First-principles data

According to CHGNet 0.3.0 (machine-learned potential), BaCl2 (#189) has a conventional cell volume (9 atoms) of 273.9 Å³.
At the LDA level, BeSe (#164) shows a conventional cell volume of 69.93 Å³ and a number of formula units Z of 2.
According to PW91, fcc Co has a conventional cell volume of 43.52 Å³ and a number of atoms in the cell of 4.
At the PBE level, W shows a conventional cell volume (2 atoms) of 32.05 Å³.
According to MACE-MPA-0+D3(BJ) (machine-learned potential), ScYTa2O8 (#3) has a conventional cell volume (Z = 1) of 147.9 Å³ and a volume per atom of 12.33 Å³.
According to MEAM (force field), FeCoNi2 (#164) has a conventional cell volume (Z = 1) of 44.98 Å³ and a volume per atom of 11.25 Å³.
At the rVV10 level, Cu2SnCl6 (#148) shows a conventional cell volume (hexagonal axes) of 631.1 Å³, a number of atoms in the cell of 27 and a volume per atom of 23.38 Å³.
According to mBEEF, MgSc2HfO6 (R3) has a conventional cell volume (hexagonal axes) of 349.2 Å³ and a number of formula units Z of 3.